Calculated properties

[DFT (r2SCAN)] VCr2Ga (Ama2): average on-site IFC (V) = 139 N/m, average on-site IFC (Cr) = 128 N/m, average on-site IFC (Ga) = 151 N/m
[r2SCAN+rVV10] rock salt MnTe (Fm-3m): average on-site IFC (Mn) = 48 N/m, average on-site IFC (Te) = 75 N/m
[DFT (r2SCAN)] ordered Mg0.9375Zn0.0625O (P4/mmm): average on-site IFC (Mg) = 192 N/m, average on-site IFC (Zn) = 154 N/m, average on-site IFC (O) = 198 N/m
[r2SCAN+rVV10] RbMgScCl6 (P-31c): average on-site IFC (Rb) = 31 N/m, average on-site IFC (Mg) = 93 N/m, average on-site IFC (Sc) = 173 N/m, average on-site IFC (Cl) = 71 N/m
[DFT (r2SCAN)] BaPtV2O8 (P-3): average on-site IFC (Ba) = 63 N/m, average on-site IFC (Pt) = 696 N/m, average on-site IFC (V) = 769 N/m, average on-site IFC (O) = 263 N/m
[DFT (r2SCAN)] DyMoO4F (P21/c): average on-site IFC (Dy) = 223 N/m, average on-site IFC (Mo) = 946 N/m, average on-site IFC (O) = 265 N/m, average on-site IFC (F) = 106 N/m
[r2SCAN+U] Ba2CaCr2O6 (I4/mmm): average on-site IFC (Ba) = 125 N/m, average on-site IFC (Ca) = 115 N/m, average on-site IFC (Cr) = 323 N/m, average on-site IFC (O) = 148 N/m
[r2SCAN+U] Y2MoO5 (Pnma): average on-site IFC (Y) = 240 N/m, average on-site IFC (Mo) = 432 N/m, average on-site IFC (O) = 190 N/m
[DFT (r2SCAN)] Sr2GeO4 (Fddd): average on-site IFC (Sr) = 124 N/m, average on-site IFC (Ge) = 577 N/m, average on-site IFC (O) = 204 N/m
[r2SCAN+U] Ba2NiIrO6 (Fm-3m): average on-site IFC (Ba) = 115 N/m, average on-site IFC (Ni) = 138 N/m, average on-site IFC (Ir) = 715 N/m, average on-site IFC (O) = 172 N/m
[r2SCAN+U] BaNi2(PO4)2 (R-3): average on-site IFC (Ba) = 72 N/m, average on-site IFC (Ni) = 211 N/m, average on-site IFC (P) = 979 N/m, average on-site IFC (O) = 329 N/m
[r2SCAN+U] MgCrBO4 (Pnma): average on-site IFC (Mg) = 170 N/m, average on-site IFC (Cr) = 415 N/m, average on-site IFC (B) = 454 N/m, average on-site IFC (O) = 313 N/m
[r2SCAN+U] Bi2MnRuO8 (Cmmm): average on-site IFC (Bi) = 303 N/m, average on-site IFC (Mn) = 208 N/m, average on-site IFC (Ru) = 406 N/m, average on-site IFC (O) = 153 N/m
[DFT (r2SCAN)] aragonite-type NdBO3: average on-site IFC (Nd) = 193 N/m, average on-site IFC (B) = 650 N/m, average on-site IFC (O) = 314 N/m
[DFT (r2SCAN)] CsCl-type LiAg (Pm-3m): average on-site IFC (Li) = 45 N/m, average on-site IFC (Ag) = 44 N/m
[r2SCAN+U] LTT La2NiO4: average on-site IFC (La) = 180 N/m, average on-site IFC (Ni) = 260 N/m, average on-site IFC (O) = 138 N/m